ordered Ba0.5Ca0.5Cu2Si2 (Cmmm, no. 65) (cell parameters taken from BaCaAu4Si4) was studied in HSE06 hybrid DFT, where its theoretical band gap equals 0.00 eV.
Within r2SCAN+rVV10, SmBiMoO5 (C2/m) (remark: 4f moments left out) is found to have a net spin moment of 0.00 μB/atom.
monoclinic wolframite ScNbO4 was studied in optB86b-vdW (remark: doubtful: it includes the strain energy of another functional's geometry), where its formation enthalpy equals -3.23 eV per atom.
Within r2SCAN+rVV10, Ba3HoInS6 (R-3c) is found to have a density of states effective mass for electrons of 0.73 m₀, an effective density of states for electrons at T = 300 K of 1.6e+19 per cm³, an energy distance from the lowest conduction band to the next of 0.22 eV, a hole effective mass m_p* of 1.7 m₀, a hole DOS mass m_dh of 4.6 m₀ and an effective density of states in the valence band at 300 K of 2.5e+20 per cm³.
Y4HfN5 (I4, no. 79) was studied in r2SCAN meta-GGA, where its L* value equals 42, its redness (a*) equals -7, its CIE 1976 b* coordinate equals -21 and its chroma in the CIE L*a*b* colour space equals 23.
Within r2SCAN+rVV10 shifted to the HSE06 gap, PbHgCl4 (C2/c, no. 15) is found to have a RI at 589 nm (along b) of 2.10, a refractive index at 589 nm in a direction 8° from the a axis of 2.10 and a 589 nm index of refraction with vibration direction nearly normal to (001) of 2.19.
C8H12Cl4FeN6 (P-1) was studied in r2SCAN+rVV10, where its energy above the ground-state hull equals 159 meV atom⁻¹, its cohesion energy equals 4.47 eV per atom and its density equals 1.99 g/cm³.
Within r2SCAN+rVV10, SrCaCdBr6 (P-31c, no. 163) is found to have an electron effective mass m* of 0.50 m₀.
Within the Boltzmann equation for a metal (r2SCAN, scaled by Ziman's formula, with PBEsol's spin-orbit correction), AuSb (Fm-3m, no. 225) is found to have an electrical resistivity due to phonon scattering at 77 K in the Ziman approximation, using r2SCAN with any correction for spin-orbit interaction of 2.72 μΩ-cm.
C14H15BrN2O (P-1, no. 2) was studied in r2SCAN+rVV10, where its average volume per atom equals 9.3 A^3/atom.
ordered Mg0.5Zn0.5Au2Al (R-3m, no. 166) was studied in r2SCAN meta-GGA, where its volume-normalized absorption cross section of a small nanosphere in water (400–700 nm) equals 8.2 μm²/μm³ and its volume-normalized absorption cross section of a small nanosphere in water (700–1350 nm) equals 2.7 μm²/μm³.
Within r2SCAN+rVV10 shifted to the HSE06 gap, C10H10Br4MnN2 (C2/c, no. 15) is found to have a theoretical offset of the absorption onset above the band gap of 0.00 eV, a direct-transition absorption onset at α = 10 × 10⁴ cm⁻¹ of 2.94 eV, a coefficient of direct absorption for 589 nm light of 5.4 per μm and a limiting efficiency of a 0.5-micrometre-thick solar cell based on the direct absorption spectrum of 17.5 %.
BaS2F10 (C2/c) was studied in r2SCAN+rVV10, where its centroid of the Ba-projected phonon DOS equals 91 1/cm, its centroid of the S-projected phonon DOS equals 460 1/cm and its centroid of the F-projected phonon DOS equals 301 1/cm.
Within r2SCAN meta-GGA, Mn5FeN2 (Cmmm, no. 65) is found to have an average volume per atom of 11.7 A^3/atom.
SrLa2Ag2Al7 (R-3m, no. 166) was studied in r2SCAN meta-GGA, where its G equals 48.4 GPa, its elastic modulus equals 119 GPa, its Poisson's ratio (μ) equals 0.23, its density equals 4.99 g/cm³, its B equals 72.1 GPa and its A_U equals 0.08.
Within r2SCAN+rVV10, ordered InTe0.5Se0.5 (P-6m2, no. 187) (at T = 600 K) is found to have a median group velocity of heat-carrying phonons along the direction of highest thermal conductivity of 1.2 km/s and a median phonon scattering time for heat-carrying modes in the direction of best heat conduction of 16 ps.